DFT results

1. K$_2$PdCl$_6$ (110) (Fm$\bar{3}$m) on BaSnO$_3$ (110) (Pm$\bar{3}$m): r²SCAN+rVV10 with HSE06 band edges valence offset (film less substrate) -0.403 eV, conduction offset (film less substrate) -0.850 eV
2. GaNi$_9$Ta$_2$ [P4/mmm, #123]: r2SCAN calculated band gap with spin-orbit coupling 0.00 eV
3. Ge$_2$LuPd$_2$ [I4/mmm, #139]: PBEsol formation energy -0.76 eV per atom
4. EuMoF6 [R-3]: r²SCAN+U permittivity at 633 nm (ε1) 2.1, permittivity at 633 nm (ε2) 0.00
5. FrKPo$_4$ [P4/mmm, #123]: r²SCAN+rVV10 states at the Fermi level per eV per atom of its element (Po 6p) 0.45
6. CaSnF6 [Fm-3m], holes: r²SCAN+SOC (remark: The holes are so heavy that they may hop rather than move in bands, which the calculation assumes) highest power factor over relaxation time (300 K) 27 ×10¹⁰ W/(m K² s), highest power factor over relaxation time (600 K) 30 ×10¹⁰ W/(m K² s), highest power factor over relaxation time (900 K) 29 ×10¹⁰ W/(m K² s)
7. Mn2IrGe [P4/mmm]: r2SCAN log moment slope with log volume 0.66, hydrostatic bulk modulus 159 GPa
8. AsRuTa [F$\bar{4}$3m, #216]: HSE03 calculated band gap 1.13 eV
9. W (110) on MgTiO$_3$ (0001): r²SCAN+rVV10 (remark: this method failed a lab check: a work of adhesion's change between two substrates) work of separation 1.53 J/m², work of adhesion (at most twice the metal's surface energy) 1.53 J/m², contact angle 128 degrees
10. S$_8$Ti$_3$V [R$\bar{3}$m, #166]: r²SCAN+rVV10 density 3.21 g/cm³
11. CrB-type YbSi [Cmcm]: r2SCAN plasma frequency 2.71 eV, rms Fermi velocity 2.55 ×10⁵ m/s, resistivity times mean free path 18.6 ×10⁻¹⁶ Ω m², lowest plasma frequency 2.28 eV, highest plasma frequency 3.35 eV, resistivity times mean free path along best axis 13.6 ×10⁻¹⁶ Ω m²
12. Ca2MnBiO6 [C2/m], -2.4% uniaxial strain along [010]: HSE06 largest spin moment on one atom 3.153 μB